rock-salt MgSe (space group Fm-3m), (311) surface, ending in half a plane of Se over Mg | r2SCAN | surface energy γ 0.65 J/m²
orthorhombic Pt1 S1 Sn1(100) surface (space group Pca2_1, #29), film thickness 6.1 Å | r2SCAN | surface energy γ 0.65 J/m²
rhombohedral C2 Mo2 V1(11-20) surface (space group R-3m, #166), film thickness 10.3 Å | PET-OMat-S (machine-learned potential) | surface energy γ 2.79 J/m²
hexagonal Co3 Ga2 La1(20-21) surface (space group P6/mmm, #191), terminated by half a layer of Ga over 2 Co | r2SCAN | surface energy γ 1.38 J/m²
orthorhombic Ir1 Pt1 Re1(100) surface (space group Pnma, #62) | r2SCAN+rVV10 | surface energy γ 2.28 J/m²
orthorhombic Al1 Ti2(100) surface (space group Pnma, #62), film thickness 10.2 Å | MS-B86bl (remark: doubtful: it includes the strain energy of another functional's geometry) | surface energy γ 2.03 J/m²
Ru2InP (space group Pmmn), (101) surface | r2SCAN | surface energy γ 1.48 J/m²
ThCr2Si2-type LaCo2Si2(105) surface (space group I4/mmm, #139) | r2SCAN | surface energy γ 1.50 J/m²
orthorhombic ordered Hg0.5Cd0.5Te(110) surface (space group Pbam, #55) | r2SCAN | surface energy γ 0.19 J/m²
Heusler NbCo2Ga(110) surface, film thickness 4.2 Å | BEEF-vdW (remark: doubtful: it includes the strain energy of another functional's geometry) | surface energy γ 2.00 J/m²
tetragonal Au1 Cu8(101) surface (space group I4/mmm, #139), film thickness 9.9 Å | r2SCAN | surface energy γ 1.67 J/m²
FeAuSb4 (space group P2/m), (110) surface, 12.5 Å film | r2SCAN | surface energy γ 0.56 J/m²
monoclinic Li2 Mn1 Ni1 O8 P2(10-1) surface (space group P2_1/m, #11) | r2SCAN+U | surface energy γ 0.77 J/m²
tetragonal La5 N6 Ni2 Sr1(111) surface (space group P4/mmm, #123) | r2SCAN | surface energy γ 0.86 J/m²
cubic ordered In0.875Al0.125Sb(100) surface (space group F-43m, #216) | r2SCAN+rVV10 | surface energy γ 0.69 J/m²
cubic Ag1 Rh1 Tm4(100) surface (space group F-43m, #216) | r2SCAN | surface energy γ 1.25 J/m²
Y5Sc4Rh4 (space group I4/m), (101) surface, 11.8 Å film | vdW-DF3-opt2 (remark: doubtful: it includes the strain energy of another functional's geometry) | surface energy γ 1.28 J/m²
TiP-type HfP(20-21) surface | r2SCAN | surface energy γ 1.57 J/m²
Ta6Ga5 (space group P63/mmc), (0001) surface | r2SCAN | surface energy γ 2.23 J/m²
monoclinic Al1 Cd1 Cu1 S3(51-2) surface (space group Cm, #8) | r2SCAN | surface energy γ 0.56 J/m²
tetragonal Ca1 Hg1 P4 Sn2(121) surface (space group I-4, #82) | r2SCAN+rVV10 | surface energy γ 0.68 J/m²
La17FeSn6O36 (space group P1), (1-10) surface | r2SCAN (remark: may be polar) | surface energy γ 0.77 J/m²
cubic Nb1 O1(111) surface (space group Pm-3m, #221), terminated by half a layer of O over Nb | r2SCAN | surface energy γ 2.35 J/m²
orthorhombic Al4 Ba7 Ge9(131) surface (space group Fmm2, #42) | r2SCAN | surface energy γ 0.63 J/m²